Computed values

NaGe2N3 (Cm) | r2SCAN | unit-cell volume 585.1 Å³ | number of atoms in the cell 48